DFT results

Compound	Theory	Interface energy [J/m^2]
Er5Si3 on SiGe(001)	r2SCAN meta-GGA	0.26